Simulation summary

Ta2NbCN2 (space group Cm) | SG4 | conventional cell volume (12 atoms): 129.8 Å³
UN2 (space group Fm-3m) | r2SCAN meta-GGA | conventional cell volume (Z = 4): 145.8 Å³
PdCdInZn (space group P4mm) | DFT (PBEsol) | conventional cell volume: 70.08 Å³ | number of atoms in the cell: 4
zinc-blende AlP (space group F-43m) | DFT (PBEsol) | conventional cell volume (8 atoms): 163.6 Å³
ZnVO(SeO3)2 (space group P21/c) | r²SCAN+U | conventional cell volume: 620.8 Å³ | number of formula units Z: 4
Ta2W2Cu (space group C2/m) | PET-MAD-S 1.6 (machine-learned potential) | conventional cell volume (10 atoms): 161.1 Å³
TiSiGe (space group Fdd2) | PW91 | conventional cell volume (24 atoms): 364.9 Å³
Cs3RbPd2Se4 (space group C2) | PET-OMAD-S+D3(BJ) (machine-learned potential) | conventional cell volume (20 atoms): 573.8 Å³
GeAs4STe6 (space group P-3m1) | DFT-LDA | conventional cell volume: 302.2 Å³ | number of atoms in the cell: 12
In3As2Sb (space group Imm2) | PET-OMAD-S (machine-learned potential) | conventional cell volume (12 atoms): 362.8 Å³
anatase TiO2 | r2SCAN meta-GGA | conventional cell volume (12 atoms): 137.5 Å³ | volume per atom: 11.46 Å³
ordered WS1.5Te0.5 (space group P-3m1) | PBE+D3(BJ) | conventional cell volume: 227.8 Å³ | number of atoms in the cell: 12 | volume per atom: 18.98 Å³